First-principles data

In(101) on ZrO2(101) (tetragonal zirconia structure); r2SCAN+rVV10; interfacial separation: 2.44 Å
Al(111) on HfC(110) (rock salt structure); r2SCAN+rVV10; interfacial separation: 1.96 Å